Calculated properties

monoclinic C8H6Cl2CuN2 (space group C2/m) / r2SCAN+rVV10 / energy above hull: 249 meV/atom / cohesive energy: 4.96 eV/atom / density: 2.16 g/cm³
monoclinic Cs2LaInCl6 (space group P21/c) / r2SCAN+rVV10 / energy above hull: 64 meV/atom / cohesive energy: 3.89 eV/atom / density: 3.37 g/cm³